DFT results

formula & space group & case & method & remark & result \\
\hline
GaTi$_{2}$N MAX phase (10$\bar{1}$1) surface & - & outermost layer half a plane of N, subsurface Ga & DFT (r2SCAN) & - & mean tensile surface stress (τ$_{11}$ + τ$_{22}$)/2 1.3 N/m \\
TiTlLi$_{3}$Se$_{4}$ (100) surface & Pnma & - & r2SCAN+rVV10 & - & surface energy 0.31 J/m² \\
V6Mo5Ru & Immm & - & DFT (r2SCAN) & - & width of the photon-energy range with hyperbolic dispersion 0.00 eV; average interband ε₂ between 800 and 2500 nm 42 \\
FeMnV & P3m1 & - & r2SCAN+SOC & - & spin part of the magnetisation 0.83 T \\
TiC(100)–1L-GaTe interface & - & - & r2SCAN+rVV10 with HSE06 band edges & this method failed a lab check: a barrier's change between two contacts, against spectra & electron injection barrier 0.926 eV; hole injection barrier 1.20 eV \\
Pd2CuAl & I4/mmm & - & DFT (r2SCAN) & - & R at λ = 450 nm 53 %; R at λ = 550 nm 57 %; R at λ = 633 nm 61 %; R at λ = 650 nm 62 % \\
Ir$_{5}$Ce$_{2}$B$_{4}$ & Fmmm & - & DFT (r2SCAN) & - & average net Bader charge per Ce atom 1.57 e; average net Bader charge per Ir atom -0.66 e; average net Bader charge per B atom 0.04 e \\
C$_{5}$H$_{12}$N$_{8}$O$_{8}$ & I$\bar{4}$ & - & r2SCAN+rVV10 shifted to the HSE06 gap & - & ordinary refractive index at 589 nm 1.85; RI at 589 nm (along c) 1.55 \\
TaPuBa$_{2}$O$_{6}$ & C2/m & - & DFT (r2SCAN) & - & crystal density 8.40 g/cm³ \\
α-CdCs$_{2}$I$_{4}$ & P2$_{1}$/m & - & r2SCAN+rVV10 & - & average Bader volume of Cs 41.5 Å³; average Bader volume of Cd 22.4 Å³; average Bader volume of I 56.2 Å³ \\
Ta3Nb2B6 & Cmmm & - & DFT (r2SCAN) & - & nearest-neighbour B–B distance 1.80 Å; minimum Nb–B interatomic distance 2.37 Å; minimum Ta–B interatomic distance 2.39 Å \\
Mo$_{2}$CoSi$_{2}$ & C2/m & - & DFT (LDA) & - & density of electronic states g(E) within roughly 0.2 eV on either side of the Fermi level 0.703 states/eV per atom \\
Ag$_{5}$KF$_{8}$ & P1 & - & DFT (r2SCAN) & - & maximum local spin magnetic moment μ$_{spin}$ within a sphere 0.46 μB \\
Au$_{4}$Pd$_{3}$Y & I4/mmm & - & DFT (r2SCAN) & - & minimum Pd–Au interatomic distance 2.80 Å; minimum Y–Pd interatomic distance 2.93 Å \\
MoH$_{2}$F$_{8}$ & P1 & - & r2SCAN+rVV10 & - & elastic shear modulus 6 GPa; Young modulus 15 GPa \\
Pd$_{3}$CaBa$_{2}$O$_{6}$ & Fmmm & Pd$_{\mathrm{Ca}}$ & r2SCAN with HSE06 band edges & - & (+1/0) donor level above the valence band 0.68 eV; (+1/0) donor level below the conduction band 2.38 eV; (0/-1) acceptor level above the valence band 1.57 eV; (0/-1) acceptor level below the conduction band 1.49 eV; (-1/-2) double acceptor level above the valence band 2.37 eV; (-1/-2) double acceptor level below the conduction band 0.69 eV \\
WPaRbO$_{6}$ & Imma & - & DFT (r2SCAN) & - & heat of formation -2.90 eV per atom \\
a-Si$_{26.9}$La$_{10.5}$O$_{48.8}$N$_{13.8}$ & - & - & a learned potential & - & density (d) 3.741 g/cm³; number density 70.762 atoms/nm³; mean cation coordination number 4.850 \\
Au$_{3}$FeO$_{6}$ & C2/m & at 300 K & r2SCAN+U & - & κ$_{L}$ ∥ a (within one 100 nm grain) 9.9 W m⁻¹ K⁻¹; lattice thermal conductivity along the b axis within a single 100 nm grain 12 W m⁻¹ K⁻¹; lattice thermal conductivity along the c axis within a single 100 nm grain 8.6 W m⁻¹ K⁻¹ \\
Ga$_{2}$Pd$_{2}$Mg & C2/c & - & DFT (r2SCAN) & - & abs. cross section per particle volume (small sphere in water, 400–700 nm) 19 μm²/μm³; abs. cross section per particle volume (small sphere in water, 700–1350 nm) 4.7 μm²/μm³ \\
CaBa$_{3}$GeN$_{4}$ & P$\bar{1}$ & - & DFT (r2SCAN) & - & heat of formation -0.74 eV per atom \\
AlCo$_{4}$Mn$_{3}$ (103) surface & I4/mmm & - & DFT (r2SCAN) & - & surface energy 2.63 J/m² \\
ordered LaIr$_{2}$Sn$_{0.5}$Ge$_{1.5}$ & P$\bar{4}$m2 & 119Sn Mössbauer spectrum & DFT (r2SCAN) & - & δ(Sn) relative to CaSnO$_{3}$ or SnO$_{2}$ 1.57 mm/s; quadrupole splitting ΔE$_{Q}$ of Sn 0.93 mm/s; V$_{zz}$(Sn) -11.3 ×10²¹ V/m²; EFG asymmetry parameter η at the Sn site 0.00 \\
Ca2AlCrO5 & Ima2 & - & r2SCAN+U & - & minimum Al–O interatomic distance 1.74 Å; minimum Cr–O interatomic distance 1.95 Å; minimum Ca–O interatomic distance 2.31 Å \\